Calculations on CsLiS4W (space group No. 82) with HSE06+D3 yield a conventional cell volume of 373.9 Å³ and a number of formula units Z of 2.